monoclinic CsUSe2F (space group No. 11) by r²SCAN+rVV10 shifted to the HSE06 gap -> calculated absorption onset relative to the band gap 0.08 eV, photon energy hν at the 10 per micron onset of direct absorption 2.89 eV, α_direct at λ = 589 nm 0.00 per μm, photovoltaic efficiency limit of a 0.5 μm film from direct optical transitions 9.8 %
Sr2PdTiO6 (space group Fm-3m) by r2SCAN meta-GGA -> effective mass of electrons 0.38 m_0
orthorhombic Co2(AsO4)(OH) (space group No. 58) by r²SCAN+U -> electric field gradient Vzz at H 4.28 ×10²¹ V/m², hydrogen electric field gradient (EFG) asymmetry parameter 0.02, size of the H NMR quadrupolar coupling CQ 0.296 MHz, position of the highest-frequency peak in the hydrogen NQR spectrum 0.223 MHz, electric field gradient Vzz at As 1.68 ×10²¹ V/m², arsenic electric field gradient (EFG) asymmetry parameter 0.91
KTbGeS4 (space group P21) by r²SCAN and r²SCAN+rVV10 -> n for E ∥ (θ = 3° from z, φ = 0° from x) 1.955, refractive index for light polarized along the b axis 2.196, n for E ∥ (θ = 87° from z, φ = 180° from x) 2.250